DFT results

When PdCuZn (I4mm) is calculated with r2SCAN-L, the volume of the conventional unit cell is 81.21 Å³, the number of formula units Z is 2 and the volume per atom is 13.53 Å³.

When tetragonal Zn₄SeTe₃ (#115) is calculated with LDA, the volume of the conventional unit cell is 207.2 Å³, the number of formula units Z is 1 and the volume per atom is 25.90 Å³.

We ran r2SCAN+rVV10+SOC on As2SSe2 (C2/m) and found that its volume of the conventional unit cell (10 atoms) is 221.5 Å³.

When Zr3MoIn2C2 (P3m1) is calculated with r2SCAN, the volume of the conventional unit cell is 138.7 Å³ and the number of atoms in the cell is 8.

When monoclinic Si₂GeO₆ (#5) is calculated with MACE-MPA-0+D3(BJ) (machine-learned potential), the volume of the conventional unit cell is 233.8 Å³, the number of atoms in the cell is 18 and the volume per atom is 12.99 Å³.

When ZrGeO4 (Cmmm) is calculated with HSE06, the volume of the conventional unit cell is 132.6 Å³ and the number of atoms in the cell is 12.

When rhombohedral Sr₃NiRhO₆ (#167) is calculated with r2SCAN+U, the volume of the conventional unit cell (hexagonal axes, 66 atoms) is 879.1 Å³ and the volume per atom is 13.32 Å³.

When B2 TiRh is calculated with HSE06, the volume of the conventional unit cell is 29.25 Å³ and the number of formula units Z is 1.

We ran r2SCAN on hexagonal ZrAs (#194) and found that its volume of the conventional unit cell is 83.80 Å³ and its number of formula units Z is 2.

When monoclinic SrPbSn (#12) is calculated with r2SCAN, the volume of the conventional unit cell is 400.4 Å³, the number of formula units Z is 4 and the volume per atom is 33.37 Å³.

We ran r2SCAN+D3(BJ)-ATM on tetragonal TaTiSb (#129) and found that its volume of the conventional unit cell is 111.3 Å³, its number of formula units Z is 2 and its volume per atom is 18.55 Å³.

When trigonal Zr₂SSe₂Te (#156) is calculated with r2SCAN+D3(BJ), the volume of the conventional unit cell is 156.6 Å³ and the number of formula units Z is 1.

We ran PET-MAD-S 1.6 (machine-learned potential) on rhombohedral TaSnSi₈C₁₀ (#160) and found that its volume of the conventional unit cell (hexagonal axes, 60 atoms) is 677.6 Å³.

We ran r2SCAN+U+rVV10 on rhombohedral Tl₂CaMnI₆ (#146) and found that its volume of the conventional unit cell (hexagonal axes) is 1182 Å³, its number of formula units Z is 3 and its volume per atom is 39.40 Å³.

When Bi2Sb2SeTe5 (C2/m) is calculated with r2SCAN+D4, the volume of the conventional unit cell is 668.2 Å³, the number of atoms in the cell is 20 and the volume per atom is 33.41 Å³.

When ThAl3 (P63/mmc) is calculated with r2SCAN, the volume of the conventional unit cell (8 atoms) is 169.6 Å³.

We ran r2SCAN on Ca2Zn2GeN4 (R-3m) and found that its volume of the conventional unit cell (hexagonal axes, 27 atoms) is 320.5 Å³.

When monoclinic Sc₄YN₅ (#12) is calculated with r2SCAN, the volume of the conventional unit cell (Z = 2) is 241.1 Å³ and the volume per atom is 12.06 Å³.

We ran PET-OMat-S (machine-learned potential) on monoclinic HfZr₂VN₄ (#10) and found that its volume of the conventional unit cell is 90.41 Å³ and its number of atoms in the cell is 8.

When tetragonal CaFeIrP₂ (#119) is calculated with r2SCAN, the volume of the conventional unit cell (10 atoms) is 156.9 Å³ and the volume per atom is 15.69 Å³.

When Hf2CP (P63/mmc) is calculated with r2SCAN, the volume of the conventional unit cell is 121.4 Å³ and the number of formula units Z is 2.

We ran r2SCAN+D3(BJ)-ATM on orthorhombic Ba₂Sc₂Ag₂Te₅Se (#38) and found that its volume of the conventional unit cell is 706.0 Å³ and its number of formula units Z is 2.

When VMo2S4Te2 (P3m1) is calculated with r2SCAN+D3(BJ), the volume of the conventional unit cell is 185.5 Å³ and the number of atoms in the cell is 9.

When trigonal Pd₃Pt₄Au₂ (#156) is calculated with r2SCAN, the volume of the conventional unit cell (Z = 1) is 142.6 Å³ and the volume per atom is 15.84 Å³.